First-principles data

Task: estimate the r2SCAN result for Ag2AsS2 (space group Pc).
Answer: energy above the hull (EAH) 0.0 meV/atom, cohesive energy per atom 3.07 eV per atom and mass per unit volume 5.48 g cm⁻³
In the lab, it shows a density of 5.61 g/cm³ (dervillite).

Task: estimate the LDA result for AlHf2Pt2Sb (space group I-42d).
Answer: theoretical lowest direct bandgap 0.965 eV

Task: estimate the r2SCAN with spin–orbit coupling result for electrons in Ca3InP3 (space group Pnma).
Answer: thermopower S with 1e+18 carriers/cm³ at 300 K -422 uV/K, thermopower S with 1e+19 carriers/cm³ at 300 K -231 uV/K, thermopower S with 1e+20 carriers/cm³ at 300 K -85 uV/K and thermopower S with 1e+21 carriers/cm³ at 300 K -15 uV/K

Task: estimate the r2SCAN result for Ba3O5Zn2 (space group Pbcn).
Answer: formation enthalpy -2.3 eV per atom

Task: estimate the r2SCAN+rVV10 result for SeS (space group C2).
Answer: principal EFG component V_zz at the Se site -56.6 ×10²¹ V/m², EFG asymmetry parameter η at the Se site 0.45, principal EFG component V_zz at the S site -23.5 ×10²¹ V/m², EFG asymmetry parameter η at the S site 0.60, S NQCC (absolute value) 39.5 MHz and highest-frequency S NQR line 20.9 MHz

Task: estimate the r2SCAN result for Ga2O5Sr2 (space group Pbca).
Answer: static k value 11

Task: estimate the r2SCAN result for MnPd5Ga (space group P4/mmm).
Answer: M_tot per cell 17.53 μ_B and highest spin magnetic moment among all atomic sites 4.284 μ_B

Task: estimate the r2SCAN result for SrCaCdF6 (space group P-6).
Answer: volume per atom 13 Å³/atom

Task: estimate the WC result for GaMn2NRu (space group P4/mmm).
Answer: theoretical bandgap 0.0 eV

Q: What does DD-RSH-CAM give for a substitutional W impurity at the Ta site (W_Ta) in ordered LiTa0.25Nb0.75O3 (space group R3)?
A: The zero-phonon line (ZPL) for hole capture at q = 0 is 4.68 eV, the Franck–Condon shift for hole capture at charge 0 is 1.17 eV, the mean phonon energy ħω for hole capture at q = 0 is 91 meV, the Huang–Rhys factor S (lower bound, hole capture, q = 0) is 12.9, the classical NMP hole-capture barrier (initial charge state 0) is 2.64 eV and the E_em (radiative h⁺ capture, initial charge 0) is 3.51 eV.

Task: estimate the r2SCAN+rVV10 result for Ti4VTe8 (space group R-3m).
Answer: spontaneous magnetization 0.031 T and degree of spin polarisation at the Fermi energy -84 %

Task: estimate the r2SCAN result for Pd9Sc5Si7 (space group P-6).
Answer: imaginary part of the interband dielectric function at 3 eV 13 and imaginary part of the interband dielectric function at 5 eV 7.8

Q: What does SCAN+rVV10 give for Cu6InSn (space group P-3m1) (2 + 2 superlattice)?
A: The theoretical bandgap is 0.0 eV.

Q: What does HSE06 give for neodymium iodate (Nd(IO3)3) (space group P21/c) (remark: 4f levels left out)?
A: The theoretical direct band gap is 4.91 eV and the theoretical E_gap with SO coupling is 4.81 eV.

Q: What does r2SCAN give for FeMg2Sc2 (space group I4/mmm)?
A: The small-sphere absorption in water over the 400–700 nm range is 19 μm²/μm³ and the small-sphere absorption in water over the 700–1350 nm range is 4.8 μm²/μm³.

Task: estimate the r2SCAN result for Ca47Sc2Al17 (space group P1).
Answer: volume per atom 32 Å³/atom

Q: What does r2SCAN give for stibiotantalite (O4SbTa)?
A: The formation enthalpy is -2.4 eV per atom.

Q: What does r2SCAN+rVV10 with HSE06 band edges give for cubic ZrO2(111) grown on GaS(0001)?
A: The valence-band edge of the film above that of the substrate is -1.14 eV and the conduction-band edge of the film above that of the substrate is 1.58 eV.

Task: estimate the HSE06 result for ordered CuGaSe0.5Te1.5 (space group C2) (-1.2% isotropic strain within the (001) plane).
Answer: minimum optical phonon frequency ω_min at the Γ point (imaginary modes negative) 57.92 1/cm

Task: estimate the r2SCAN result for Ni8In2As (space group P4/mmm).
Answer: As 4s PDOS per atom integrated over occupied states 1.6, DOS-weighted average of E − E_F over occupied As 4s states -12.74 eV, As 4p PDOS per atom integrated over occupied states 3.9 and DOS-weighted average of E − E_F over occupied As 4p states -5.17 eV

Task: estimate the r2SCAN result for Li2BrCl (space group R-3m).
Answer: volume per atom 19 Å³/atom

Task: estimate the r2SCAN with spin–orbit coupling result for iron monostannide (FeSn) (space group C2/m).
Answer: magnetic anisotropy constant K 0.53 MJ/m³, MAE 0.12 meV per magnetic atom, anisotropy field 1.7 T, magnetic hardness parameter κ 1.02 and μ₀M_spin 0.80 T

Task: estimate the r2SCAN result for As2NbPd (space group Pnma).
Answer: formation enthalpy -0.6 eV per atom

Q: What does HSE06 give for a substitutional Al impurity at the Zr site adjacent to a substitutional Ta impurity at the Hf site (Al_Zr–Ta_Hf) in ordered Hf0.5Zr0.5O2 (space group Pc) (alloy with ordered site occupancy) (remark: the host may rearrange around Al_Zr–Ta_Hf(+2); the host may rearrange around Al_Zr(+1))?
A: The association energy ((Al_Zr–Ta_Hf)²⁺ from Al_Zr⁺ + Ta_Hf⁺, positive means attraction) is 0.10 eV.